DFT results

At the r²SCAN+rVV10 level, triclinic C15H12BrNO2S (P-1, #2) shows a mh* at 11° from [1−10] of 4.0 m₀, a mh* at 10° from [111] of 16 m₀ and a mh* at 15° from [11−1] of 24 m₀.
At the r²SCAN+rVV10 level, trigonal TlYMgBr6 (P-31c, #163) shows a hole effective mass mh* in the (001) plane of 1.1 m₀ and a c-axis hole effective mass of 0.67 m₀.
According to r2SCAN, monoclinic SrTi(AsO4)2 (C2/m, #12) has a mh* along b of 1.6 m₀, a hole mass 29° off the c-axis of 2.6 m₀ and a hole eff. mass (29° from bc-plane normal) of 48 m₀.
According to r2SCAN, orthorhombic NaEuSiO4 (Pnma, #62) has a mh* along b of 1.2 m₀, a hole effective mass along the a axis of 5.5 m₀ and a c-axis hole effective mass of 6.0 m₀.
At the r²SCAN+U+rVV10 level, tetragonal Tl2CrCl5 (P4/mmm, #123) shows a hole effective mass mh* in the (001) plane of 2.4 m₀ and a c-axis hole effective mass of 0.72 m₀.
According to r2SCAN, tetragonal Li2SrZrO4 (I-42m, #121) has a hole effective mass mh* in the (001) plane of 6.2 m₀ and a c-axis hole effective mass of 2.7 m₀.
At the r2SCAN level, NH4CaCl3 (Pmc21) shows a c-axis hole effective mass of 1.3 m₀, a hole effective mass along the a axis of 35 m₀ and a mh* along b of 39 m₀.
At the r2SCAN level, monoclinic YTh3O8 (C2/m, #12) shows a mh* along b of 2.1 m₀, a hole eff. mass (5° from bc-plane normal) of 3.2 m₀ and a hole mass 5° off the c-axis of 4.6 m₀.
At the r2SCAN level, orthorhombic KBi3O4Cl2 (Amm2, #38) shows a mh* along b of 1.7 m₀, a c-axis hole effective mass of 5.1 m₀ and a hole effective mass along the a axis of 7.1 m₀.
According to r²SCAN+rVV10, MgAl2Se2S2 (R-3m) has a hole effective mass mh* in the (001) plane of 1.9 m₀.
At the r²SCAN+rVV10 level, rhombohedral NaTlB2Cl8 (R-3, #148) shows a hole effective mass mh* in the (001) plane of 6.5 m₀ and a c-axis hole effective mass of 5.4 m₀.
According to r2SCAN, monoclinic K3LuV2O8 (P21/m, #11) has a mh* along b of 9.0 m₀ and a hole eff. mass (33° from bc-plane normal) of 13 m₀.
According to r²SCAN+rVV10, monoclinic Ag2HgSnSeS3 (Cm, #8) has a mh* along b of 0.30 m₀, a valence-band hole effective mass at an angle of 5° to the reciprocal axis c* of 0.98 m₀ and a m* of holes at 5° from the a-axis of 3.6 m₀.
According to r²SCAN+rVV10, tetragonal In2Se5 (I4/m, #87) has a hole effective mass mh* in the (001) plane of 0.47 m₀ and a c-axis hole effective mass of 5.4 m₀.
According to r²SCAN+rVV10, monoclinic Tl2ZnBr4 (P21/m, #11) has a mh* at 2° from [101] of 0.50 m₀, a mh* along b of 3.3 m₀ and a mh* at 20° from [10−1] of 4.2 m₀.
According to r²SCAN+rVV10, rhombohedral NbSeCl (R3m, #160) has a hole effective mass mh* in the (001) plane of 1.2 m₀ and a c-axis hole effective mass of 1.1 m₀.
At the r²SCAN+U level, triclinic Mn6O5F7 (P1, #1) shows a hole eff. mass (21° from bc-plane normal) of 1.7 m₀ and a mh* at 16° from [110] of 3.8 m₀.
At the r²SCAN+U level, perovskite MnSnO3 (Pnma, #62) shows a mh* along b of 2.7 m₀, a c-axis hole effective mass of 3.5 m₀ and a hole effective mass along the a axis of 6.7 m₀.
At the r²SCAN+U level, tetragonal Mn2FeF6 (P42/mnm, #136) shows a hole effective mass mh* in the (001) plane of 13 m₀.
According to r²SCAN+U, triclinic CaFeP2O7 (P-1, #2) has a c-axis hole effective mass of 34 m₀.
At the r2SCAN level, orthorhombic K3Yb(BO3)2 (Pnnm, #58) shows a mh* along b of 3.1 m₀, a c-axis hole effective mass of 4.4 m₀ and a hole effective mass along the a axis of 19 m₀.
At the r²SCAN+rVV10 level, C12H10F3N3O (P-1) shows a m* of holes at 17° from the a-axis of 20 m₀ and a mh* at 11° from [111] of 36 m₀.
According to r2SCAN, triclinic Ba8Bi4O17 (P1, #1) has a hole effective mass at 5° from the b axis of 0.57 m₀ and a m* of holes at 5° from the a-axis of 0.60 m₀.
According to r²SCAN+rVV10, CaMg2Sb2 (P-3m1) has a hole effective mass mh* in the (001) plane of 0.75 m₀ and a c-axis hole effective mass of 0.15 m₀.